Calculated properties

According to GGA-PBEsol, Cu3Sn2Sb (P4/mmm, #123) has a cell volume V of 109.0 Å³, a number of atoms in the cell of 6 and a volume per atom of 18.17 Å³.
At the PET-OMat-S (machine-learned potential) level, Cd3Be3S2Se4 (P3m1, #156) shows a cell volume V of 265.7 Å³ and a number of formula units Z of 1.
According to r²SCAN, SnSi4C5 (Cm, #8) has a unit cell volume of 226.2 Å³ and a number of formula units Z of 2.
According to DFT-LDA, Rb3SbTe3 (R3m, #160) has a conventional cell volume (hexagonal axes, 21 atoms) of 808.1 Å³.